Computed values

[r2SCAN] Mg2Al3Sn [#166]: N(EF) with SOC = 0.42 per eV per atom
[r2SCAN] TlCu4F7 [#71]: N(EF) with SOC = 0.39 per eV per atom
[r2SCAN+rVV10] Sn3As2Te6 [#147]: N(EF) with SOC = 0.08 per eV per atom
[r2SCAN] Pt4Zn3Al [#139]: N(EF) with SOC = 0.19 per eV per atom, cohesive energy Ec including the spin-orbit interaction = 4.30 eV/atom
[r2SCAN] LiTl [#64]: N(EF) with SOC = 0.29 per eV per atom
[r2SCAN] tungsten tetraboride [#194]: N(EF) with SOC = 0.09 per eV per atom, cohesive energy Ec including the spin-orbit interaction = 6.70 eV/atom
[r2SCAN] Pr2RuOsP2O2 [#115]: N(EF) with SOC = 0.20 per eV per atom
[r2SCAN] WRh4Ir2Pt2 [#12]: N(EF) with SOC = 0.84 per eV per atom, cohesive energy Ec including the spin-orbit interaction = 5.92 eV/atom
[r2SCAN] La2Pt3 [Cmce]: N(EF) with SOC = 0.43 per eV per atom, cohesive energy Ec including the spin-orbit interaction = 5.77 eV/atom
[r2SCAN] FePt4Au [#123]: N(EF) with SOC = 0.66 per eV per atom
[r2SCAN] BiNiON [P4/nmm]: N(EF) with SOC = 0.22 per eV per atom
[r2SCAN] In5GaBi [#123]: N(EF) with SOC = 0.51 per eV per atom
[r2SCAN] ThMgZn4 [P6/mmm]: N(EF) with SOC = 0.40 per eV per atom